1. TiPd₉Sb₂ (P4/mmm): r2SCAN meta-GGA Sb 5p electron count per atom (filled states) 3.1, occupied Sb 5p band centre relative to EF -4.91 eV
2. Sr₅CaBr₁₂ (C2/m): r2SCAN+rVV10 Br 4p electron count per atom (filled states) 5.8, occupied Br 4p band centre relative to the VBM -1.22 eV
3. LaPd₈ (I4/mmm): r2SCAN meta-GGA La 5d electron count per atom (filled states) 2.1, occupied La 5d band centre relative to EF -2.85 eV, La 4f electron count per atom (filled states) 0.3, occupied La 4f band centre relative to EF -2.00 eV, Pd 4d electron count per atom (filled states) 9.3, occupied Pd 4d band centre relative to EF -2.31 eV
4. C₁₄H₂₄Cu₂O₂₂ (P1̄): r2SCAN+rVV10 Cu 3d electron count per atom (filled states) 9.2, occupied Cu 3d band centre relative to the VBM -1.67 eV, H 1s electron count per atom (filled states) 0.4, occupied H 1s band centre relative to the VBM -7.02 eV, C 2p electron count per atom (filled states) 2.3, occupied C 2p band centre relative to the VBM -5.64 eV
5. KPdPuS₃ (Cmcm): r2SCAN meta-GGA K 3p electron count per atom (filled states) 6.0, occupied K 3p band centre relative to the VBM -14.00 eV, Pd 4d electron count per atom (filled states) 9.0, occupied Pd 4d band centre relative to the VBM -2.75 eV, Pu 6d electron count per atom (filled states) 2.5, Pu 5f electron count per atom (filled states) 5.2
6. Mn₁₂SiP₃ (P1): r2SCAN meta-GGA Mn 3d electron count per atom (filled states) 5.7, occupied Mn 3d band centre relative to EF -2.71 eV, Si 3p electron count per atom (filled states) 3.4, occupied Si 3p band centre relative to EF -3.99 eV, P 3p electron count per atom (filled states) 4.1, occupied P 3p band centre relative to EF -5.16 eV
7. BaYSi₂ (Cmcm): r2SCAN meta-GGA Ba 5p electron count per atom (filled states) 6.0, occupied Ba 5p band centre relative to EF -14.05 eV, Y 4d electron count per atom (filled states) 2.2, occupied Y 4d band centre relative to EF -2.28 eV, Si 3p electron count per atom (filled states) 3.2, occupied Si 3p band centre relative to EF -3.03 eV
8. C₂₁H₂₁NO (P1): r2SCAN+rVV10 C 2p electron count per atom (filled states) 2.9, occupied C 2p band centre relative to the VBM -5.09 eV, H 1s electron count per atom (filled states) 0.7, occupied H 1s band centre relative to the VBM -5.91 eV, O 2p electron count per atom (filled states) 4.7, occupied O 2p band centre relative to the VBM -2.85 eV
9. Ba₂YGeTe₅ (Cmc2₁): r2SCAN+rVV10 Te 5s electron count per atom (filled states) 1.8, occupied Te 5s band centre relative to EF -11.10 eV, Te 5p electron count per atom (filled states) 4.8, occupied Te 5p band centre relative to EF -2.56 eV
10. SrCuZn₂ (R3̄m): r2SCAN meta-GGA Cu 3d electron count per atom (filled states) 9.8, occupied Cu 3d band centre relative to EF -3.07 eV, Zn 3d electron count per atom (filled states) 10, occupied Zn 3d band centre relative to EF -7.48 eV
11. YbClF (P4/nmm): r2SCAN meta-GGA Yb 5d electron count per atom (filled states) 0.8, occupied Yb 5d band centre relative to the VBM -7.77 eV, Yb 4f electron count per atom (filled states) 13.9, occupied Yb 4f band centre relative to the VBM -0.07 eV, Cl 3p electron count per atom (filled states) 5.4, occupied Cl 3p band centre relative to the VBM -6.58 eV
12. MnCrGeO₆ (P4₂nm): r2SCAN+U Mn 3d electron count per atom (filled states) 4.8, occupied Mn 3d band centre relative to the VBM -4.35 eV, Cr 3d electron count per atom (filled states) 3.9, occupied Cr 3d band centre relative to the VBM -3.13 eV, Ge 4s electron count per atom (filled states) 0.6, occupied Ge 4s band centre relative to the VBM -8.14 eV
13. La₂PdPt₃Si₄ (P4̄m2): r2SCAN meta-GGA La 5d electron count per atom (filled states) 2.3, occupied La 5d band centre relative to EF -2.91 eV, La 4f electron count per atom (filled states) 0.2, occupied La 4f band centre relative to EF -2.34 eV, Pd 4d electron count per atom (filled states) 9.2, occupied Pd 4d band centre relative to EF -3.76 eV
14. Ca₂PdAl₃ (R3̄m): r2SCAN meta-GGA Pd 4d electron count per atom (filled states) 9.4, occupied Pd 4d band centre relative to EF -3.34 eV, Al 3p electron count per atom (filled states) 2.7, occupied Al 3p band centre relative to EF -2.64 eV
15. C10H13Cl3N4Ni (Cc): r2SCAN+rVV10 Ni 3d electron count per atom (filled states) 8.3, occupied Ni 3d band centre relative to the VBM -2.36 eV, C 2p electron count per atom (filled states) 2.7, occupied C 2p band centre relative to the VBM -5.39 eV, N 2p electron count per atom (filled states) 3.8, occupied N 2p band centre relative to the VBM -5.92 eV
16. LaNiCuGaSn (P4/nmm): r2SCAN meta-GGA La 5d electron count per atom (filled states) 2.2, occupied La 5d band centre relative to EF -2.42 eV, La 4f electron count per atom (filled states) 0.2, occupied La 4f band centre relative to EF -1.68 eV, Ni 3d electron count per atom (filled states) 8.9, occupied Ni 3d band centre relative to EF -1.86 eV
17. Ba₁₁P₁₀ (Immm): r2SCAN+rVV10 Ba 5p electron count per atom (filled states) 6.0, occupied Ba 5p band centre relative to the VBM -13.26 eV, P 3p electron count per atom (filled states) 4.6, occupied P 3p band centre relative to the VBM -1.65 eV
18. Y₂Rh₃Ge (R3̄m): r2SCAN meta-GGA Ge 4p electron count per atom (filled states) 2.9, occupied Ge 4p band centre relative to EF -3.81 eV
19. TlCrSeO₆ (P312): r2SCAN meta-GGA Se 4p electron count per atom (filled states) 1.5, occupied Se 4p band centre relative to EF -7.54 eV, O 2p electron count per atom (filled states) 4.8, occupied O 2p band centre relative to EF -3.93 eV
20. PtSnTe (Pca2₁): r2SCAN meta-GGA Pt 5d electron count per atom (filled states) 9.0, occupied Pt 5d band centre relative to the VBM -3.63 eV, Sn 5s electron count per atom (filled states) 1.5, occupied Sn 5s band centre relative to the VBM -7.20 eV, Sn 5p electron count per atom (filled states) 2.4, occupied Sn 5p band centre relative to the VBM -3.28 eV
21. La₈Sn₃Te₄S (R3̄m): r2SCAN+rVV10 S 3p electron count per atom (filled states) 4.7, occupied S 3p band centre relative to EF -4.23 eV
22. Ba4SbPO (I4mm): r2SCAN+rVV10 P 3p electron count per atom (filled states) 4.8, occupied P 3p band centre relative to the VBM -0.94 eV, O 2p electron count per atom (filled states) 5.3, occupied O 2p band centre relative to the VBM -2.94 eV
23. MnHfV₂O₆ (P1): r2SCAN+U Mn 3d electron count per atom (filled states) 5.2, occupied Mn 3d band centre relative to the VBM -2.93 eV, Hf 5d electron count per atom (filled states) 1.7, occupied Hf 5d band centre relative to the VBM -5.31 eV, V 3d electron count per atom (filled states) 3.1, occupied V 3d band centre relative to the VBM -2.50 eV
24. SbNSe (P2₁/c): r2SCAN+rVV10 Sb 5s electron count per atom (filled states) 1.8, occupied Sb 5s band centre relative to the VBM -8.52 eV, Sb 5p electron count per atom (filled states) 2.5, occupied Sb 5p band centre relative to the VBM -2.79 eV, N 2p electron count per atom (filled states) 3.0, occupied N 2p band centre relative to the VBM -7.04 eV